Experimentally, RbMnO4 (Pnma) has a density of 3.235 g/cm³ (283.55 K). When RbMnO4 (P21/c) is calculated with r2SCAN+rVV10, the crystallographic density Dx is 3.34 g/cm3, the energy above the convex hull of competing phases is 51 meV per atom and the cohesion energy is 4.20 eV per atom.

We ran r2SCAN+rVV10 on Se71As29 glass (remark: a learned potential made the glass) and found that its mass density ρm is 4.35 g/cm3.

When hexagonal Mn5Ge3 (P63/mcm) is calculated with PBEsol, the crystallographic density Dx is 7.88 g/cm3, the energy above the convex hull of competing phases is 67 meV per atom and the electronic density of states at the Fermi level N(EF) is 0.70 per eV per atom.

We ran r²SCAN on Y2BiO2 (I4/mmm) and found that its crystallographic density Dx is 6.89 g/cm3, its energy above the convex hull of competing phases is -62 meV per atom, its cohesion energy is 6.18 eV per atom and its electronic density of states at the Fermi level N(EF) is 0.12 per eV per atom.